Simulation summary

## Ba3Mg4Si4 (space group No. 71)
r2SCAN meta-GGA results
formation energy per atom: -0.38 eV per atom

## Ba2Pd6PtP (space group C2/m)
r2SCAN meta-GGA results
electron occupation of the 3p subshell per phosphorus atom: 3.5
band center ε_3p − E_F of occupied P states: -4.67 eV

## CsH (space group No. 63)
r²SCAN+rVV10 results
electron occupation of the 5p subshell per cesium atom: 6.0
DOS-weighted average of E − E_VBM over occupied Cs 5p states: -8.47 eV
electron occupation of the 1s subshell per hydrogen atom: 1.6
DOS-weighted average of E − E_VBM over occupied H 1s states: -0.61 eV

## Bi2ZnZrO6 (space group No. 146)
r2SCAN meta-GGA results
m_h (∥ ab): 1.7 mₑ
hole effective mass along the c axis: 8.1 mₑ

## YbSe4Cl6 (space group No. 2)
r²SCAN+rVV10 results
electron occupation of the 5d subshell per ytterbium atom: 1.7
electron occupation of the 4f subshell per ytterbium atom: 13.3
band center ε_4f − E_F of occupied Yb states: -1.61 eV
electron occupation of the 4p subshell per selenium atom: 3.6
electron occupation of the 3p subshell per chlorine atom: 5.4
band center ε_3p − E_F of occupied Cl states: -2.59 eV

## amorphous SiO2/HfO2 with an oxide layer of 75% Yb and 25% Ba
r2SCAN meta-GGA results
remark: a learned potential made the glass
gate threshold voltage shift: -0.688 V
thickness added by the inserted layer: 2.66 Å
energy relative to the crystalline oxide, normalised per cation: -0.295 eV

## SrRu2Si2 (space group No. 139)
HSE03 results
minimum optical phonon frequency ω_min at the Γ point (imaginary modes negative): 123.1 cm⁻¹

## B2 TaW
TM results
average volume per atom: 16.7 Å³ per atom